Computed values

| crystal | symmetry | functional | remark | result |
|---|---|---|---|---|
| hexagonal MgPtO₄H₂ | P6₃/m, #176 | r2SCAN | - | unit cell volume 570.7 Å³; number of formula units Z 6 |
| orthorhombic Rh₃Ca₂As₃ | Immm, #71 | r2SCAN | - | unit cell volume (32 atoms) 599.7 Å³ |
| monoclinic K₃VO₈C | Cm, #8 | r2SCAN | - | unit cell volume (Z = 2) 384.5 Å³; volume per atom 14.79 Å³ |
| orthorhombic rubidium orthovanadate | Pmn2₁, #31 | r2SCAN | - | unit cell volume (Z = 2) 340.8 Å³ |
| cubic Al₇Cu | Fm-3m, #225 | r2SCAN | - | unit cell volume (Z = 4) 488.6 Å³; volume per atom 15.27 Å³ |
| trigonal Zn₂CaN₂ | P-3m1, #164 | r2SCAN | - | unit cell volume 61.66 Å³; number of atoms in the cell 5; volume per atom 12.33 Å³ |
| orthorhombic PtRu₆Nb₅ | Immm, #71 | PET-OMAD-S (machine-learned potential) | - | unit cell volume (24 atoms) 366.3 Å³ |
| tetragonal FeBa₃Te₄Br | I4/mcm, #140 | PBE | - | unit cell volume (Z = 4) 1298 Å³ |
| MgSnAs2 | R3m | MACE-MPA-0 (machine-learned potential) | - | unit cell volume (hexagonal axes, Z = 3) 344.3 Å³ |
| monoclinic PtTiS₂Se₂ | P2/m, #10 | rev-vdW-DF2 | - | unit cell volume (Z = 1) 124.5 Å³; volume per atom 20.75 Å³ |
| Sn4S7Se | R3m | PBE | - | unit cell volume (hexagonal axes) 895.7 Å³; number of formula units Z 3; volume per atom 24.88 Å³ |
| rhombohedral TaV₂WC₄ | R3m, #160 | HSE06 | - | unit cell volume (hexagonal axes, Z = 3) 232.8 Å³ |
| ZrMo2AlN4 | P3m1 | r2SCAN+SOC | - | unit cell volume 99.24 Å³; number of atoms in the cell 8; volume per atom 12.41 Å³ |
| orthorhombic Ti₃SrBa₂O₉ | Amm2, #38 | PBE | - | unit cell volume 392.5 Å³; number of formula units Z 2 |
| hexagonal Ir₃Mn | P6₃/mmc, #194 | r2SCAN+rVV10 | not the ground state | unit cell volume 109.9 Å³; number of atoms in the cell 8 |
| rock-salt indium(III) antimonide | Fm-3m, #225 | revPBE+D3(BJ) | - | unit cell volume (Z = 4) 220.0 Å³ |
| BaAg2As2 | I4/mmm | r2SCAN+rVV10 | - | unit cell volume (Z = 2) 231.1 Å³ |
| tetragonal Cu₂AgTa | I4/mmm, #139 | PBEsol | - | unit cell volume (Z = 2) 112.6 Å³ |
| Ge3SiO8 | P3221 | r2SCANh | - | unit cell volume 478.8 Å³; number of formula units Z 3 |
| Rh₂Bi₂O₇ pyrochlore | - | r2SCAN | - | unit cell volume (Z = 8) 1086 Å³ |
| tetragonal AlGe₂TaO₆ | P4/mmm, #123 | PBEsol | - | unit cell volume (Z = 1) 114.2 Å³; volume per atom 11.42 Å³ |
| AlSiP | R3m | r2SCAN | - | unit cell volume (hexagonal axes, Z = 6) 369.5 Å³; volume per atom 20.53 Å³ |
| cubic nickel(IV) oxide | Fm-3m, #225 | r2SCAN+rVV10 | - | unit cell volume 100.5 Å³; number of formula units Z 4 |
| orthorhombic ordered CsRbTe₀.₅Se₀.₅ | Imma, #74 | MACE-MPA-0 (machine-learned potential) | - | unit cell volume (24 atoms) 1226 Å³ |